First-principles data

According to r²SCAN+rVV10, KO8 in P1, #1 has a magnetization of 0.25 T.